NaLaO<sub>2</sub> (sodium lanthanum oxide) (#166); PBEsol; B<sub>0</sub> 69 GPa
Nb<sub>3</sub>CN<sub>2</sub> (#187), Vac<sub>C</sub><sup>×</sup>, 24-atom simulation cell, with respect to the elemental phases; MACE-MPA-0 (machine-learned potential); defect formation enthalpy ΔH<sub>f</sub> 1.17 eV
frankdicksonite (barium difluoride), uniaxially strained by +2.4% along [001], zero transverse strain; B3LYP; theoretical min. direct gap 9.054 eV [measured: unstrained BaF2 (fluorite, Fm-3m): smallest direct gap = 11.0 eV (single crystal, Γ15-Γ1 interband transition, above exciton peak, reflection spectra)]
GeSe (germanium monoselenide), freestanding sheet; PET-OMat-S (machine-learned potential); lowest optical phonon frequency at Γ (imaginary shown as negative) 69.10 cm⁻¹